Simulation summary

rhombohedral BiFeO3 [R3c]
functional: vdW-DF-cx
total magnetic moment per formula unit: 0.00 μ_B

intermetallic Rh₂IrZn₅ [Pnma, no. 62]
functional: r2SCAN+rVV10
total magnetic moment per formula unit: 0.00 μ_B

Ti₂O₃F [Amm2, no. 38]
functional: DFT (r2SCAN)
total magnetic moment per formula unit: 1.00 μ_B

La₂CrCu₃P₄ (lanthanum chromium copper phosphide) [P-4m2, no. 115]
functional: rMGGAC
total magnetic moment per formula unit: 0.09 μ_B